Computed values

* AuLaO2 in R-3m, rhombohedral: r²SCAN, harmonic min ω_opt(Γ) (r2SCAN, < 0 if imaginary) 82 cm-1, max. phonon frequency at q = 0 (r2SCAN, without NAC) 637 cm-1, lowest wavenumber of the cell-doubling phonons calculated with r2SCAN (negative if imaginary) -21 cm-1, softest unstable phonon frequency calculated with the r2SCAN functional (negative, or 0 if there is none) -21 cm-1, upper limit of the r2SCAN phonon spectrum 654 cm-1
* Ba2LiC3F in P4/mbm, tetragonal: r2SCAN meta-GGA modulus of rigidity 31 GPa, Young's modulus of elasticity 80 GPa